DFT results

r2SCAN+U run on tetragonal CaZnNiF6 in P42nm finished: specific isochoric heat capacity cv at T = 298 K = 0.695 kJ/(kg K)
r²SCAN run on AuPO4 in C2/c finished: specific isochoric heat capacity cv at T = 298 K = 0.333 kJ/(kg K)
r2SCAN+U run on Cr3BO6 in Pnma finished: specific isochoric heat capacity cv at T = 298 K = 0.603 kJ/(kg K)
r2SCAN+U+rVV10 run on monoclinic molybdenum oxytrifluoride in Cm finished: specific isochoric heat capacity cv at T = 298 K = 0.577 kJ/(kg K)